Simulation summary

* zircon (O₄SiZr): r2SCAN, quasi-harmonic to first order, at constant pressure, with the electrons' part, if any r2SCAN isobaric heat capacity at 300 K 100.2 J/(mol K); vs measured: heat capacity = 98.4 J/(mol K) (zircon, 298 K)
* NaCl-type BaO: r2SCAN, quasi-harmonic to first order, at constant pressure, with the electrons' part, if any r2SCAN isobaric heat capacity at 300 K 48.2 J/(mol K); vs measured: heat capacity = 47.45 J/(mol K) (298 K)
* La₃Tm (Pm3̄m, #221): r2SCAN, quasi-harmonic to first order, at constant pressure, with the electrons' part, if any r2SCAN isobaric heat capacity at 300 K 103.2 J/(mol K)
* Co₂ScSn₂ (Pmmn, #59): r2SCAN, quasi-harmonic to first order, at constant pressure, with the electrons' part, if any r2SCAN isobaric heat capacity at 300 K 122.0 J/(mol K)
* Y6Ge4SiTe (Cmcm): r2SCAN, quasi-harmonic to first order, at constant pressure, with the electrons' part, if any r2SCAN isobaric heat capacity at 300 K 295 J/(mol K)
* BiInTe₂ (R3̄m, #166): r2SCAN+rVV10, quasi-harmonic to first order, at constant pressure, with the electrons' part, if any r2SCAN isobaric heat capacity at 300 K 102.0 J/(mol K)
* C₂HfZr₂ (C2/m, #12): r2SCAN, quasi-harmonic to first order, at constant pressure, with the electrons' part, if any r2SCAN isobaric heat capacity at 300 K 101.5 J/(mol K)
* Ba2ScSbO6 (Fm-3m): r2SCAN, quasi-harmonic to first order, at constant pressure, with the electrons' part, if any r2SCAN isobaric heat capacity at 300 K 205 J/(mol K)
* geikielite (MgO₃Ti) (R3̄, #148): r2SCAN, quasi-harmonic to first order, at constant pressure, with the electrons' part, if any r2SCAN isobaric heat capacity at 300 K 92.5 J/(mol K); vs measured: heat capacity = 91.19 J/(mol K) (298 K)
* Ge₄Nd₄PbSnZn₁₂ (Pmm2, #25): r2SCAN, quasi-harmonic to first order, at constant pressure, with the electrons' part, if any r2SCAN isobaric heat capacity at 300 K 552 J/(mol K)
* calcite-type InBO3 (R-3c): r2SCAN, quasi-harmonic to first order, at constant pressure, with the electrons' part, if any r2SCAN isobaric heat capacity at 300 K 80.0 J/(mol K)
* HgNi₂Y₂ (Cmmm, #65): r2SCAN, quasi-harmonic to first order, at constant pressure, with the electrons' part, if any r2SCAN isobaric heat capacity at 300 K 125.5 J/(mol K)